DFT results

At the PBEsol level, RuBiO4 in P21/c, #14 shows a conventional cell volume (Z = 4) of 295.1 Å³ and a volume per atom of 12.30 Å³.